Calculated properties

Q: What does r2SCAN+rVV10 give for La5Te3 (P63/mcm)?
A: The volume of the conventional unit cell is 512.0 Å³ and the number of atoms in the cell is 16.

Q: What does PBEsol give for B2 BeNi?
A: The volume of the conventional unit cell (2 atoms) is 17.25 Å³.

Task: estimate the r2SCAN result for YCr (P6/mmm).
Answer: volume of the conventional unit cell (Z = 2) 112.2 Å³

Task: estimate the r2SCAN result for Sr₃NF₃ (Pm3̄m, no. 221).
Answer: volume of the conventional unit cell 136.6 Å³ and number of atoms in the cell 7

Q: What does HISS give for Ir₅Pd (P4/mmm, no. 123)?
A: The volume of the conventional unit cell (6 atoms) is 83.74 Å³.

Task: estimate the r2SCAN result for NaAgPdF6 (P-31c).
Answer: volume of the conventional unit cell 254.0 Å³ and number of atoms in the cell 18

Q: What does PBEsol give for WNi₅PtCu₅ (Cm, no. 8)?
A: The volume of the conventional unit cell is 278.5 Å³, the number of atoms in the cell is 24 and the volume per atom is 11.60 Å³.

Q: What does PBEsol give for Mo3WIr2Cu2 (C222)?
A: The volume of the conventional unit cell is 224.4 Å³ and the number of atoms in the cell is 16.

Q: What does HSE06 give for NbMoB₂ (Pmc2₁, no. 26)?
A: The volume of the conventional unit cell (8 atoms) is 85.55 Å³.

Q: What does r2SCAN give for LaAl₇ (Fm3̄m, no. 225)?
A: The volume of the conventional unit cell is 615.4 Å³ and the number of atoms in the cell is 32.

Task: estimate the r2SCAN result for SrCaRu₄Ga₁₀ (C2/m, no. 12).
Answer: volume of the conventional unit cell (32 atoms) 582.0 Å³

Task: estimate the revPBE+D3(BJ) result for Rb₂PbSnI₆ (P4/mmm, no. 123).
Answer: volume of the conventional unit cell (Z = 1) 489.3 Å³ and volume per atom 48.93 Å³

Task: estimate the r2SCAN result for CsTiON (Pca21).
Answer: volume of the conventional unit cell (Z = 4) 306.7 Å³

Q: What does LDA give for RuCoAl₂ (P2₁, no. 4)?
A: The volume of the conventional unit cell (Z = 2) is 99.91 Å³.

Task: estimate the PBE+D3(BJ) result for TaMo₂S₅Se (Cm, no. 8).
Answer: volume of the conventional unit cell 322.0 Å³ and number of formula units Z 2

Task: estimate the SevenNet-0 (machine-learned potential) result for Ir₂CrGaO₈ (Immm, no. 71).
Answer: volume of the conventional unit cell 259.6 Å³ and number of atoms in the cell 24

Task: estimate the r2SCAN+rVV10 result for β-LiAsSe₂.
Answer: volume of the conventional unit cell (Z = 4) 350.9 Å³ and volume per atom 21.93 Å³

Task: estimate the SevenNet-l3i5 (machine-learned potential) result for VGe₃ (Pm3̄n, no. 223).
Answer: volume of the conventional unit cell 132.0 Å³, number of formula units Z 2 and volume per atom 16.50 Å³

Q: What does r2SCAN give for Sr2GeSe4 (P21/m)?
A: The volume of the conventional unit cell is 403.0 Å³ and the number of atoms in the cell is 14.

Q: What does r2SCAN give for CdHfF₆ (R3̄, no. 148)?
A: The volume of the conventional unit cell (hexagonal axes, Z = 3) is 446.6 Å³.

Q: What does r2SCAN give for SrAlNbO₅ (C2/c, no. 15)?
A: The volume of the conventional unit cell is 425.0 Å³, the number of atoms in the cell is 32 and the volume per atom is 13.28 Å³.

Q: What does PBE give for RbFeSiO4 (Cm)?
A: The volume of the conventional unit cell (14 atoms) is 250.9 Å³.

Task: estimate the r2SCANh result for SrCaAuSb (P4/nmm, no. 129).
Answer: volume of the conventional unit cell (8 atoms) 227.6 Å³ and volume per atom 28.45 Å³

Task: estimate the PBE result for ScBAs2 (Cm).
Answer: volume of the conventional unit cell (24 atoms) 420.5 Å³ and volume per atom 17.52 Å³